DFT results

monoclinic hexafluoroethane (C<sub>2</sub>F<sub>6</sub>) in C2/m, element: C, hole: whole by r2SCAN, with a whole hole => energy of the first inflection in the carbon K-edge XANES in the full core-hole (FCH) approximation 294.1 eV, position of the lowest-energy peak in the carbon K-edge X-ray absorption spectrum calculated with a full 1s core hole 294.5 eV, cross-section σ at the first carbon K-edge NEXAFS peak with a full 1s hole 20.818 Mb, C K-edge XANES main peak position with a full core hole 294.5 eV